First-principles data

formula; space group; system; theory; surface energy σ [J/m²]
Ta4Fe4Si7; I4/mmm; (100) surface; r²SCAN; 2.11